Calculated properties

## wurtzite boron monoarsenide (P63mc, hexagonal)
PBEsol on HSE06 bands + spin-orbit coupling results
remark: doubtful
μh (300 K, directional average): 5644 cm²/Vs
hole mobility perpendicular to the c axis at 300 K: 6864 cm²/Vs

## B2PSb (R3m, rhombohedral), +1% (0001) biaxial strain
PBEsol on HSE06 bands + spin-orbit coupling results
remark: doubtful
μh (300 K, directional average): 2317 cm²/Vs
hole mobility at 300 K averaged over directions in the strained plane: 2988 cm²/Vs
300 K hole mobility in the direction normal to the strained plane: 976.4 cm²/Vs

## CaAlSiH (P3m1, trigonal)
PBEsol on HSE06 bands + spin-orbit coupling results
μh (300 K, directional average): 356.8 cm²/Vs
hole mobility perpendicular to the c axis at 300 K: 415.6 cm²/Vs
300 K hole mobility along the crystallographic c axis: 239.1 cm²/Vs

## YGaN2 (P-4m2, tetragonal), -0.75% (110) biaxial strain
PBEsol on HSE06 bands + spin-orbit coupling results
μh (300 K, directional average): 38.80 cm²/Vs
hole mobility at 300 K averaged over directions in the strained plane: 42.44 cm²/Vs
300 K hole mobility in the direction normal to the strained plane: 31.53 cm²/Vs

## PbTiO3 (P4mm), at 4 GPa
PBEsol on HSE06 bands + spin-orbit coupling results
μh (300 K, directional average): 118.2 cm²/Vs
hole mobility perpendicular to the c axis at 300 K: 145.2 cm²/Vs
300 K hole mobility along the crystallographic c axis: 64.38 cm²/Vs